Simulation summary

According to r2SCAN+rVV10, Cs4 H2 S1 in I-42d has a m_e* in the ab plane of 1.4 mₑ and an effective mass of electrons along the crystallographic c axis of 0.52 mₑ. According to r2SCAN meta-GGA, Hf2 Pd1 Zr1 in P4/mmm has a ⟨q_Bader⟩(Hf) of 0.55 e, a ⟨q_Bader⟩(Zr) of 0.47 e and a ⟨q_Bader⟩(Pd) of -1.56 e. According to HSE06 hybrid DFT, Co1 La1 P1 in I4_1md (remark: doubtful: a missing or small moment may come from starting with too little spin, or none) has a formation energy per atom of -0.86 eV atom⁻¹. According to phonons at Γ and the response to a field (r2SCAN), Pt3 Sb4 Zr3 in I-43d has a static dielectric constant ε_s (AMSET input) of 42.3 and an effective polar-optical-phonon (POP) energy of 18 meV.